{"compound": "TaMnAl", "space_group": "Imma", "method": "r2SCAN meta-GGA", "minimum Mn–Mn interatomic distance [Å]": 2.46, "closest Mn–Al contact distance [Å]": 2.52, "closest Ta–Al contact distance [Å]": 2.93}
{"compound": "NaRh2GeAs", "space_group": "I4mm", "method": "r2SCAN meta-GGA", "closest Rh–As contact distance [Å]": 2.42, "closest Rh–Ge contact distance [Å]": 2.43, "closest Na–As contact distance [Å]": 3.18}
{"compound": "Zr5In2Si2", "space_group": "Cmce", "method": "r2SCAN meta-GGA", "minimum Si–Si interatomic distance [Å]": 2.45, "closest Zr–Si contact distance [Å]": 2.67, "closest Zr–In contact distance [Å]": 2.96}
{"compound": "PbMn2I6", "space_group": "C2/m", "method": "r²SCAN+U+rVV10", "closest Mn–I contact distance [Å]": 2.92, "closest Pb–I contact distance [Å]": 3.20}
{"compound": "Sr8MgMn6O20", "space_group": "P1", "method": "r²SCAN+U", "closest Mn–O contact distance [Å]": 1.80, "closest Mg–O contact distance [Å]": 1.93, "closest Sr–O contact distance [Å]": 2.39}
{"compound": "C8H10Cu2F4N4O2", "space_group": "P2_1/c", "method": "r²SCAN+rVV10", "closest O–H contact distance [Å]": 1.00, "closest C–H contact distance [Å]": 1.08, "closest C–N contact distance [Å]": 1.33, "closest H–F contact distance [Å]": 1.52, "closest Cu–F contact distance [Å]": 1.90}
{"compound": "Ti2MoZn", "space_group": "P4/mmm", "method": "r2SCAN meta-GGA", "closest Ti–Mo contact distance [Å]": 2.72, "closest Ti–Zn contact distance [Å]": 2.72}
{"compound": "B2 YZn", "space_group": "Pm-3m", "method": "r2SCAN meta-GGA", "closest Y–Zn contact distance [Å]": 3.09}